First-principles data

crystal, symmetry, functional, valence spin splitting [meV], valence spin splitting coefficient α [eV Å], conduction spin splitting [meV], conduction spin splitting coefficient α [eV Å]
C20H20F4N8O10, P-1, r2SCAN + spin-orbit coupling, 0.00, 0.00, 0.00, 0.00